Compound & Space group & Case & Theory & Calculated energy band gap [eV] \\
\hline
Tl2Ag2CdF6 & C2/m & - & DFT-HSE06 & 3.78 \\
NiCoO2 & R-3m & on the lattice of PtCoO2 & AM05 & 0.00 \\
La₃VN₅ & #140 & - & DFT-HSE06 & 0.00 \\
Nb₂CoAl₃ & - & thin film exposing the (101̄0) face, film thickness ~13 Å, plane indexed on the ordered lattice & DFT-HSE06 & 0.00 \\
ZrCo6P4 & P-6m2 & +2.4% biaxial strain in the (10-10) plane & DFT-PBEsol & 0.00 \\
ordered Hf₀.₄Zr₀.₆Se₂ & #12 & 2D form, 2-layer slab & HSE06+D3 & 1.13 \\
Ba₂MnCo₃Sb₄ & #21 & - & DFT-HSE06 & 0.00 \\
Ba₂GeSe & #63 & - & DFT-r2SCAN & 0.00 \\